Simulation summary

r2SCAN+rVV10 run on Ag (silver) finished: unit cell volume (4 atoms) = 68.03 Å³
HSE06 run on CsRbP2S6 in Imm2 finished: unit cell volume = 634.2 Å³, number of formula units Z = 2
r2SCAN+rVV10 run on AgBiBr₄ (silver bismuth bromide) in #10 finished: unit cell volume (6 atoms) = 186.2 Å³
r2SCAN run on Mg₂RhIn₂ intermetallic in #141 finished: unit cell volume (20 atoms) = 422.0 Å³
r2SCAN run on Sr11ZnV24O72 in Pm finished: unit cell volume = 1337 Å³, number of atoms in the cell = 108
PBEsol run on Pt₄B₃ (platinum boride) in #15 finished: unit cell volume (28 atoms) = 325.6 Å³
r2SCAN run on LiMgP (lithium magnesium phosphide) in #215 finished: unit cell volume = 218.9 Å³, number of atoms in the cell = 12
PBEsol run on ZrMoSiGe in P4/mmm finished: unit cell volume = 127.9 Å³, number of atoms in the cell = 8, volume per atom = 15.99 Å³
r2SCAN run on Mn2IrSi in I-4m2 finished: unit cell volume (8 atoms) = 105.7 Å³
PET-OMat-S (machine-learned potential) run on V4ZrN5 in R-3m finished: unit cell volume (hexagonal axes, 30 atoms) = 282.8 Å³
PET-OMat-S (machine-learned potential) run on FeCo₂CSn in #123 finished: unit cell volume (5 atoms) = 56.41 Å³
PBEsol run on Co₂RuNi₂Al₅ intermetallic in #99 finished: unit cell volume (10 atoms) = 118.9 Å³
HSE03 run on CdCuOS in #129 (remark: doubtful: it relaxed to a cell whose proportions differ from the given one's by over 8%) finished: unit cell volume (Z = 2) = 142.9 Å³
r2SCAN run on AgCuZnSnSe4 in I-4 finished: unit cell volume (Z = 2) = 394.4 Å³
MACE-MPA-0 (machine-learned potential) run on TiTaSi₂ (titanium tantalum silicide) in #123 finished: unit cell volume (4 atoms) = 65.50 Å³, volume per atom = 16.37 Å³
LDA run on ZrTiC2 in P-6m2 finished: unit cell volume (4 atoms) = 43.96 Å³, volume per atom = 10.99 Å³
PBEsol run on AuNi2Si in Fm-3m finished: unit cell volume = 198.4 Å³, number of atoms in the cell = 16, volume per atom = 12.40 Å³
r2SCAN+rVV10 run on Pd₂CuZn intermetallic in #139 finished: unit cell volume (Z = 4) = 213.1 Å³
PBEsol run on AlB2-type zirconium diboride finished: unit cell volume = 30.27 Å³, number of atoms in the cell = 3
r2SCAN run on B4 magnesium sulfide finished: unit cell volume = 90.77 Å³, number of atoms in the cell = 4
r2SCAN run on SrAgPtSi₂ (strontium silver platinum silicide) in #119 finished: unit cell volume (Z = 2) = 191.2 Å³, volume per atom = 19.12 Å³
r2SCAN run on BaCdP₂O₇ (barium cadmium pyrophosphate) in #2 finished: unit cell volume = 299.2 Å³, number of formula units Z = 2
rev-vdW-DF2 run on K₂NaI₂ (potassium sodium iodide) in #129 finished: unit cell volume = 443.6 Å³, number of atoms in the cell = 10
r2SCAN run on Ni₂AgIn intermetallic in #123 finished: unit cell volume = 57.19 Å³, number of atoms in the cell = 4